Computed values

| crystal | space group | functional | VB1–VB2 splitting [eV] |
|---|---|---|---|
| Cs2RbMg2Br7 | I4/mmm | r²SCAN+rVV10 | 0.00 |